Simulation summary

- SnZn2O3 (space group #156): GGA-PBE conventional cell volume 174.4 Å³, number of formula units Z 2
- MoTeSe (space group #164): rev-vdW-DF2 unit cell volume 137.3 Å³, number of atoms in the cell 6
- Ru3Co2Ni (space group #164): GGA-PBEsol unit cell volume (6 atoms) 71.93 Å³
- BaSeS (space group Cmcm): LDA volume of the unit cell 341.3 Å³, number of formula units Z 4
- Ir2Ge3 (space group #167): r²SCAN cell volume (hexagonal axes) 540.3 Å³, number of formula units Z 6, volume per atom 18.01 Å³
- CeMoO4Cl (space group #7): RPBE unit-cell volume (Z = 4) 476.8 Å³
- AlC (space group R-3m): r2SCAN+rVV10 unit-cell volume (hexagonal axes, 96 atoms) 1105 Å³
- Rb2CaMgSb2 (space group #107): PET-MAD-S 1.6 (machine-learned potential) conventional cell volume (48 atoms) 1790 Å³, volume per atom 37.29 Å³
- Ni7Al (space group Fm-3m): r²SCAN unit cell volume (Z = 4) 344.0 Å³
- LuNi5 (space group #191): PET-OMat-S (machine-learned potential) conventional cell volume (6 atoms) 79.01 Å³, volume per atom 13.17 Å³
- NaNbO3 (space group #99): MACE-MPA-0 (machine-learned potential) cell volume V (5 atoms) 66.13 Å³
- Cs6SCl (space group C2/m): vdW-DF3-opt2 unit cell volume (16 atoms) 1102 Å³, volume per atom 68.90 Å³
- YZrAs2 (space group #12): PET-MAD-S 1.6 (machine-learned potential) volume of the unit cell 178.2 Å³, number of atoms in the cell 8
- ZrNbMoRu (space group #216): r²SCAN conventional cell volume (16 atoms) 270.5 Å³
- SnBr2 (space group Pnma): LDA cell volume (Z = 4) 338.9 Å³
- Mg2CdBN3 (space group #194): r²SCAN cell volume V 191.7 Å³, number of atoms in the cell 14